Simulation summary

r2SCAN+U run on Nd2FeAlO6 (P21/c) finished: unit cell volume (20 atoms) = 226.8 Å³
PET-MAD-S 1.6+D3(BJ) (machine-learned potential) run on rhombohedral ZnSnN₂ (R3m) finished: unit cell volume (hexagonal axes) = 160.9 Å³, number of atoms in the cell = 12
SevenNet-l3i5 (machine-learned potential) run on rhombohedral TlSbTe₂ (R3̄m) finished: volume of the unit cell (hexagonal axes, Z = 3) = 417.2 Å³, volume per atom = 34.76 Å³
PBEsol run on tetragonal ScZr₂ZnN (P4/mmm) finished: unit-cell volume (Z = 1) = 83.76 Å³
PBEsol run on rhombohedral RaWF₆ (R3̄m) (remark: doubtful: it relaxed to a cell whose proportions differ from the given one's by over 8%) finished: unit cell volume (hexagonal axes, 24 atoms) = 374.3 Å³, volume per atom = 15.59 Å³
LDA run on ReSSe (R3m) finished: unit cell volume (hexagonal axes) = 159.6 Å³, number of formula units Z = 3
Vashishta (force field) run on quartz (SiO₂) (P3₂21) finished: volume of the unit cell = 113.2 Å³, number of atoms in the cell = 9
SevenNet-0 (machine-learned potential) run on tetragonal Nb₅W₄Co (P4/mmm) (remark: not the ground state) finished: cell volume = 166.1 Å³, number of atoms in the cell = 10
HSE06+D3(BJ) run on triclinic GePSe (P1̄) finished: unit-cell volume = 131.5 Å³, number of formula units Z = 2, volume per atom = 21.92 Å³
PBEsol run on FeSi4 (Fmmm) finished: unit-cell volume = 278.3 Å³, number of atoms in the cell = 20
BEEF-vdW run on Mg4HgS2Se3 (R3m) finished: unit cell volume (hexagonal axes) = 790.5 Å³, number of formula units Z = 3
r2SCAN+D4 run on triclinic N₂IO₆Br (P1) finished: volume of the conventional unit cell = 177.1 Å³, number of formula units Z = 1, volume per atom = 17.71 Å³